Calculated properties

compound & symmetry & functional & result \\
\hline
Ga2AlN3 & P3m1 & PET-OMAD-S (machine-learned potential) & unit-cell volume (12 atoms) 133.0 Å³ \\
B2S & P-3m1 & DFT-r2SCAN & cell volume V 60.72 Å³; number of atoms in the cell 6 \\
CaAcSb & I4/mmm & DFT-PBEsol & unit cell volume 397.8 Å³; number of atoms in the cell 12 \\
Mg6Pd2Ga & P-3m1 & DFT-r2SCAN & unit cell volume (9 atoms) 162.3 Å³; volume per atom 18.03 Å³ \\
Ru4GeSi3 & R3 & DFT (LDA) & cell volume (hexagonal axes) 311.7 Å³; number of atoms in the cell 24; volume per atom 12.99 Å³ \\
Lu4PdGa12 & Im-3m & DFT-r2SCAN & conventional cell volume 604.5 Å³; number of atoms in the cell 34 \\
SiGeO4 & Cmmm & PET-MAD-S 1.6 (machine-learned potential) & unit cell volume 102.5 Å³; number of formula units Z 2; volume per atom 8.538 Å³ \\
In2GaBSb4 & I-42m & PET-OMAD-S (machine-learned potential) & unit-cell volume (16 atoms) 450.9 Å³ \\
Mg(BH4)2 & F222 & DFT-r2SCAN & volume of the unit cell (88 atoms) 1323 Å³ \\
wurtzite AlAs & - & SevenNet-0+D3(BJ) (machine-learned potential) & unit cell volume (Z = 2) 91.29 Å³ \\
Ru6Rh6CuNi3 & Fmm2 & r2SCAN+rVV10 & volume of the unit cell 822.0 Å³; number of atoms in the cell 64 \\
Pt4B & P-3m1 & DFT-r2SCAN & volume of the unit cell 137.7 Å³; number of atoms in the cell 10 \\
SnTa4Nb4O21 & P2/c & DFT-r2SCAN & unit cell volume 738.6 Å³; number of atoms in the cell 60 \\
TaNbC2 & P-6 & WC & unit cell volume (12 atoms) 143.5 Å³ \\
rock-salt InSe & Fm-3m & r2SCAN-L & unit cell volume (Z = 4) 204.8 Å³ \\
Li3Mg2OsO6 & Fddd & DFT-HSE06 & unit cell volume (96 atoms) 865.9 Å³ \\
Ag6CdGe & P4/mmm & DFT (LDA) & cell volume V (Z = 1) 131.7 Å³ \\
Cu2AlGaSe2Te2 & C2 & DFT (LDA) & unit-cell volume 378.3 Å³; number of formula units Z 2; volume per atom 23.64 Å³ \\
Hf3P & I-4 & DFT-r2SCAN & cell volume (32 atoms) 606.9 Å³; volume per atom 18.96 Å³ \\
Cs2KAt3 & P-3m1 & DFT (LDA) & volume of the conventional unit cell 307.4 Å³; number of atoms in the cell 6 \\
SrMgAu2Ga2 & P-3m1 & optB88-vdW & cell volume V 130.0 Å³; number of atoms in the cell 6 \\
ZrNi2Cd5 & I4/mmm & DFT-PBEsol & unit cell volume (Z = 2) 278.5 Å³ \\
ScHfZr2N4 & P2/m & vdW-DF3-opt1 & cell volume V (Z = 1) 92.76 Å³ \\
Mg3Au2Hg2Sb4 & P-3m1 & PET-OMAD-S (machine-learned potential) & volume of the unit cell (Z = 1) 269.2 Å³ \\